{"formula": "NdMoO₄Br", "sg": "P-1", "case": "Mo_Nd center, 2i site at (0.1, 0.36, 0.23), under the growth conditions most favorable for the defect", "xc": "r2SCAN with HSE06 band edges", "remark": "further charges may be stable", "formation energy in the +1 charge state with the Fermi level at the valence band maximum [eV]": 1.34, "formation energy in the 0 charge state with the Fermi level at the valence band maximum [eV]": 2.51, "formation energy in the -1 charge state with the Fermi level at the valence band maximum [eV]": 5.18}
{"formula": "CaSi(BO₃)₂", "sg": "R-3", "case": "V_Ca center, Δμ at the growth limit of lowest defect ΔH_f", "xc": "r2SCAN with HSE06 band edges", "formation energy in the +1 charge state with the Fermi level at the valence band maximum [eV]": 4.55, "formation energy in the 0 charge state with the Fermi level at the valence band maximum [eV]": 5.57, "formation energy in the -1 charge state with the Fermi level at the valence band maximum [eV]": 6.33, "formation energy in the -2 charge state with the Fermi level at the valence band maximum [eV]": 8.81}
{"formula": "AgZn2GaO4", "sg": "I-42m", "case": "Ga on Zn's site, in equilibrium with the phases into which the crystal would decompose", "xc": "r2SCAN with HSE06 band edges", "remark": "further charges may be stable", "formation energy in the 0 charge state with the Fermi level at the valence band maximum [eV]": 1.03}
{"formula": "K2NiF4-type Sr₂HfO₄", "case": "Hfᵢ center, Δμ at the growth limit of lowest defect ΔH_f", "xc": "r2SCAN with HSE06 band edges", "remark": "further charges may be stable; The perfect crystal gains by a distortion that a defect or a carrier set off in another calculation, so it is probably unstable at 0 K, and these numbers are for the undistorted form", "formation energy in the +4 charge state with the Fermi level at the valence band maximum [eV]": -11.33, "formation energy in the +3 charge state with the Fermi level at the valence band maximum [eV]": -7.38, "formation energy in the +2 charge state with the Fermi level at the valence band maximum [eV]": -3.52}
{"formula": "antimony(III) sulfate", "sg": "P2₁/c", "case": "Mg_Sb center, Wyckoff 4e, fractional coordinates (0.35, 0.06, 0.78), defect formation energy minimized over allowed chemical potentials", "xc": "r2SCAN with HSE06 band edges", "remark": "further charges may be stable", "formation energy in the 0 charge state with the Fermi level at the valence band maximum [eV]": 1.24, "formation energy in the -1 charge state with the Fermi level at the valence band maximum [eV]": 2.75}
{"formula": "HgIn₄P₄S", "sg": "R3m", "case": "V_S center, Δμ at the growth limit of lowest defect ΔH_f", "xc": "r2SCAN+rVV10 with HSE06 band edges", "formation energy in the +2 charge state with the Fermi level at the valence band maximum [eV]": 0.28, "formation energy in the +1 charge state with the Fermi level at the valence band maximum [eV]": 1.03, "formation energy in the 0 charge state with the Fermi level at the valence band maximum [eV]": 1.03, "formation energy in the -1 charge state with the Fermi level at the valence band maximum [eV]": 2.63, "formation energy in the -2 charge state with the Fermi level at the valence band maximum [eV]": 3.77}
{"formula": "orthorhombic barium metasilicate", "case": "V_Si center, Δμ at the growth limit of lowest defect ΔH_f", "xc": "r2SCAN with HSE06 band edges", "formation energy in the +2 charge state with the Fermi level at the valence band maximum [eV]": 1.84, "formation energy in the +1 charge state with the Fermi level at the valence band maximum [eV]": 2.81, "formation energy in the 0 charge state with the Fermi level at the valence band maximum [eV]": 4.55, "formation energy in the -1 charge state with the Fermi level at the valence band maximum [eV]": 6.86, "formation energy in the -2 charge state with the Fermi level at the valence band maximum [eV]": 10.16, "formation energy in the -3 charge state with the Fermi level at the valence band maximum [eV]": 14.51}
{"formula": "diopside (calcium magnesium metasilicate)", "sg": "C2/c", "case": "Al_Si center, Δμ at the growth limit of lowest defect ΔH_f", "xc": "r2SCAN with HSE06 band edges", "formation energy in the +2 charge state with the Fermi level at the valence band maximum [eV]": 0.84, "formation energy in the 0 charge state with the Fermi level at the valence band maximum [eV]": 1.96, "formation energy in the -1 charge state with the Fermi level at the valence band maximum [eV]": 3.48}
{"formula": "YAl₃N₄", "sg": "Cm", "case": "Zr_Y center, Δμ at the growth limit of lowest defect ΔH_f", "xc": "r2SCAN with HSE06 band edges", "remark": "further charges may be stable", "formation energy in the +1 charge state with the Fermi level at the valence band maximum [eV]": -2.98, "formation energy in the -1 charge state with the Fermi level at the valence band maximum [eV]": 5.06}
{"formula": "BaCuSi₂P₃", "sg": "P2₁/m", "case": "S_P center, Wyckoff 4f, x = 0.38, y = 0.55, z = 0.25, most favourable chemical potentials for this defect", "xc": "r2SCAN with HSE06 band edges", "remark": "further charges may be stable", "formation energy in the +1 charge state with the Fermi level at the valence band maximum [eV]": 0.92, "formation energy in the -1 charge state with the Fermi level at the valence band maximum [eV]": 2.88}
{"formula": "SrGa₂As₂", "sg": "P2/m", "case": "Si_As center, Wyckoff 2m, x = 0.45, y = 0, z = 0.25, optimal growth conditions for forming this defect", "xc": "r2SCAN with HSE06 band edges", "formation energy in the 0 charge state with the Fermi level at the valence band maximum [eV]": 0.74, "formation energy in the -1 charge state with the Fermi level at the valence band maximum [eV]": 0.75}
{"formula": "cubic calcium fluoride", "case": "Y_Ca center, Δμ at the growth limit of lowest defect ΔH_f", "xc": "r2SCAN with HSE06 band edges", "remark": "further charges may be stable", "formation energy in the +1 charge state with the Fermi level at the valence band maximum [eV]": -7.38, "formation energy in the -1 charge state with the Fermi level at the valence band maximum [eV]": 10.62}
{"formula": "zinc-blende AlAs", "sg": "F-43m", "case": "Mg on Al's site, in the growth that favours it most", "xc": "r2SCAN with HSE06 band edges", "remark": "further charges may be stable", "formation energy in the 0 charge state with the Fermi level at the valence band maximum [eV]": 1.20, "formation energy in the -1 charge state with the Fermi level at the valence band maximum [eV]": 1.51}
{"formula": "sphalerite (zinc sulphide)", "case": "Li_Zn center, Δμ at the growth limit of lowest defect ΔH_f", "xc": "r2SCAN with HSE06 band edges", "remark": "further charges may be stable", "formation energy in the +1 charge state with the Fermi level at the valence band maximum [eV]": 1.32, "formation energy in the 0 charge state with the Fermi level at the valence band maximum [eV]": 1.27, "formation energy in the -1 charge state with the Fermi level at the valence band maximum [eV]": 1.54}
{"formula": "ordered MgTe₀.₅S₀.₅", "sg": "P3m1", "case": "V_S center, Δμ at the growth limit of lowest defect ΔH_f", "xc": "r2SCAN+rVV10 with HSE06 band edges", "remark": "further charges may be stable", "formation energy in the +2 charge state with the Fermi level at the valence band maximum [eV]": -0.95, "formation energy in the +1 charge state with the Fermi level at the valence band maximum [eV]": 0.25, "formation energy in the 0 charge state with the Fermi level at the valence band maximum [eV]": 1.28, "formation energy in the -1 charge state with the Fermi level at the valence band maximum [eV]": 3.81, "formation energy in the -2 charge state with the Fermi level at the valence band maximum [eV]": 6.83}
{"formula": "MoTeO₆", "sg": "R-3", "case": "V_Mo center, at the chemical potentials of the host's decomposition phases", "xc": "r2SCAN with HSE06 band edges", "formation energy in the +4 charge state with the Fermi level at the valence band maximum [eV]": -0.40, "formation energy in the +3 charge state with the Fermi level at the valence band maximum [eV]": 1.58, "formation energy in the +1 charge state with the Fermi level at the valence band maximum [eV]": 5.15, "formation energy in the -4 charge state with the Fermi level at the valence band maximum [eV]": 16.74}
{"formula": "alpha-AgI₃O₈", "case": "V_Ag center, 2a position, fractional coordinates 0, 0, 0, equilibrated with the crystal's decomposition phases", "xc": "r2SCAN with HSE06 band edges", "remark": "further charges may be stable", "formation energy in the 0 charge state with the Fermi level at the valence band maximum [eV]": 0.85, "formation energy in the -1 charge state with the Fermi level at the valence band maximum [eV]": 1.79}
{"formula": "K₃Au₃Sb₂", "sg": "R-3m", "case": "Hᵢ center, Δμ at the growth limit of lowest defect ΔH_f", "xc": "r2SCAN+rVV10 with HSE06 band edges", "formation energy in the +1 charge state with the Fermi level at the valence band maximum [eV]": 0.74, "formation energy in the 0 charge state with the Fermi level at the valence band maximum [eV]": 1.76, "formation energy in the -1 charge state with the Fermi level at the valence band maximum [eV]": 2.90}
{"formula": "Na3Cd2AsO6", "sg": "C2/m", "case": "Mo on As's site, in the growth that favours it most", "xc": "r2SCAN with HSE06 band edges", "remark": "further charges may be stable", "formation energy in the +1 charge state with the Fermi level at the valence band maximum [eV]": -2.16, "formation energy in the -1 charge state with the Fermi level at the valence band maximum [eV]": 3.25}
{"formula": "ordered In₀.₂Al₀.₈Sb", "sg": "Imm2", "case": "C_Sb center, Wyckoff 4d, x = 0, y = 0.3, z = 0.25, most favourable chemical potentials for this defect", "xc": "r2SCAN+rVV10 with HSE06 band edges", "formation energy in the 0 charge state with the Fermi level at the valence band maximum [eV]": 2.21, "formation energy in the -1 charge state with the Fermi level at the valence band maximum [eV]": 2.24}
{"formula": "argyrodite-type Ag₇TaS₆", "sg": "Pc", "case": "V_Ag center, lattice site 2a (0.62 0.21 0.8), growth environment most favourable for its incorporation", "xc": "r2SCAN with HSE06 band edges", "formation energy in the 0 charge state with the Fermi level at the valence band maximum [eV]": 1.02, "formation energy in the -1 charge state with the Fermi level at the valence band maximum [eV]": 1.09}
{"formula": "NaCaSiO₃(OH)", "sg": "P2₁", "case": "Na_Ca center, Δμ at the growth limit of lowest defect ΔH_f", "xc": "r2SCAN with HSE06 band edges", "remark": "further charges may be stable", "formation energy in the 0 charge state with the Fermi level at the valence band maximum [eV]": 1.24, "formation energy in the -1 charge state with the Fermi level at the valence band maximum [eV]": 3.04}
{"formula": "indium titanate", "sg": "Pnma", "case": "Mg_In center, 4c site (0.17, 0.25, 0.74), most favorable growth conditions for this defect", "xc": "r2SCAN with HSE06 band edges", "formation energy in the -1 charge state with the Fermi level at the valence band maximum [eV]": 2.99}
{"formula": "lead tetraborate", "sg": "Pmn2₁", "case": "N_O center, 4b site (0.22, 0.87, 0.32), under growth conditions most favorable to the defect", "xc": "r2SCAN with HSE06 band edges", "formation energy in the +2 charge state with the Fermi level at the valence band maximum [eV]": 1.75, "formation energy in the 0 charge state with the Fermi level at the valence band maximum [eV]": 2.08, "formation energy in the -1 charge state with the Fermi level at the valence band maximum [eV]": 3.69}